DFT results

Compound & Space group & Case & Method & Result \\
\hline
YPt2Si2 & P4/nmm, tetragonal & - & r²SCAN & plasma frequency 4.98 eV; rms Fermi velocity 6.03 ×10⁵ m/s; resistivity times mean free path 12.5 ×10⁻¹⁶ Ω m²; lowest plasma frequency 3.88 eV; highest plasma frequency 5.45 eV; resistivity times mean free path along best axis 10.4 ×10⁻¹⁶ Ω m² \\
Cu2ScInO4 & P-3m1, trigonal & temperature: 300 K & r²SCAN & lattice thermal conductivity (a) 20 W/(m K); lattice thermal conductivity (b) 20 W/(m K); lattice thermal conductivity (c) 28 W/(m K) \\
Sr2MgWO6 (strontium magnesium tungstate) & I4/m, tetragonal & (1 0 1) surface, top layer a half layer of Mg, then O & r²SCAN & outer atoms move out from slab middle (Mg) -0.46 Å \\
Hf2BTe MAX phase & - & - & r²SCAN & shear modulus 93 GPa; Young's modulus 226 GPa \\
Sc3Cu6Ga5 & C2/m, monoclinic & neutral Ga vacancy (V_Ga) (5-fold site), 28-atom supercell, elemental reference states & r²SCAN & formation energy 1.92 eV \\
Rb2YGaSi4O12 & C2/c, monoclinic & - & HSE06 & theoretical least direct gap 6.00 eV; theoretical band gap with spin-orbit coupling 6.00 eV \\
Co2CrO5 & C2/c, monoclinic & - & HSE06 & sizes of the largest moments within atomic spheres (Cr) 1.83 μB; sizes of the largest moments within atomic spheres (O) 0.14 μB \\
Pb5Zr3Ti2O15 (PZT 60/40) & Cm, monoclinic & - & r²SCAN & strongest infrared line 263 cm-1; strongest infrared line's intensity 4749 km/mol; total infrared intensity 38204 km/mol; highest polar longitudinal frequency 804 cm-1 \\
PtGe2 & P-1 & - & r2SCAN+SOC & density of states within about 0.4 eV of the Fermi level 0.402 states/eV per atom \\
Sc8Si3AsTe4 & R-3m, rhombohedral & - & r²SCAN & width of hyperbolic range 0.00 eV; mean interband ε2 from 800 to 2500 nm 9.4 \\
KCeCoS3 & Cmcm, orthorhombic & - & HSE06 & theoretical least direct gap 1.20 eV \\
RbTaWO6 & Ima2, orthorhombic & temperature: 300 K & r²SCAN & frequency below which heat is carried in 100 nm grains (50%) 88 cm-1; frequency below which heat is carried in 100 nm grains (90%) 328 cm-1 \\
Rb6HgF12 & R-3 & - & r²SCAN & sizes of spin moments (with spin-orbit coupling, Hg) 0.30 μB; net spin moment (with spin-orbit coupling) 2.03 μB per formula unit \\
Au2CuGa & P4/mmm & - & r²SCAN & states at the Fermi level per eV per atom of its element (Au 5d) 0.084; states at the Fermi level per eV per atom of its element (Cu 3d) 0.11; states at the Fermi level per eV per atom of its element (Ga 4s) 0.098; states at the Fermi level per eV per atom of its element (Ga 4p) 0.38 \\
C11H7ClO3 & P-1, triclinic & - & r2SCAN+rVV10 & energy above hull 288 meV/atom; cohesive energy 5.28 eV/atom; density 1.68 g/cm³ \\
Mg5NiIn & P4/mmm & +0.75% biaxial strain in the (001) plane & PET-OMat-S (machine-learned potential) & energy relative to the unstrained cell 0.475 meV/atom; mean in-plane stress, positive in tension 0.484 GPa \\
Au2(SeO3)2(SeO4) & Cmc2_1, orthorhombic & - & r2SCAN+rVV10 with HSE06 band edges & p type limit above valence band 0.56 eV; n type limit below conduction band -1.17 eV \\
FeNi5Pd2 & I4/mmm, tetragonal & - & r²SCAN & plasma frequency 5.70 eV; rms Fermi velocity 4.90 ×10⁵ m/s; resistivity times mean free path 9.34 ×10⁻¹⁶ Ω m²; lowest plasma frequency 5.16 eV; highest plasma frequency 5.95 eV; resistivity times mean free path along best axis 8.14 ×10⁻¹⁶ Ω m² \\
2D layered perovskite caesium antimony iodide & - & - & r2SCAN+rVV10 & formation energy -1.03 eV per atom \\
Zn2(BO3)(OH) & P21 & (001) surface, ending in H over O, from the bulk band edges & HSE06 & surface electron affinity 3.00 eV \\
Zn3InGaO6 & R3m, rhombohedral & F-on-O substitution (F_O), 3a site at (0, 0, 0.57) & r2SCAN with HSE06 band edges & transition level above valence band (+1/0) 2.77 eV; transition level below conduction band (+1/0) 0.03 eV \\
Zn3V2O8 (trizinc divanadate) & P2_1/c, monoclinic & - & r2SCAN+U & flatness of the equilibrium shape 1.04; share of the equilibrium shape on its main form of face 53 %; mean surface energy of the equilibrium shape 0.60 J/m² \\
CsH2I & Pmmn, orthorhombic & under biaxial strain of +0.8% in the (001) plane & GGA-PBEsol & volume 30.0 Å³ per atom \\
CaLu2O4 & Fd-3m, cubic & - & r²SCAN & field gradient Vzz (Ca) 0.00 ×10²¹ V/m²; field gradient Vzz (Lu) -14.9 ×10²¹ V/m²; field gradient's asymmetry (Lu) 0.00; quadrupole coupling size (Lu) 1255 MHz; highest NQR line (Lu) 269 MHz; field gradient Vzz (O) -1.01 ×10²¹ V/m² \\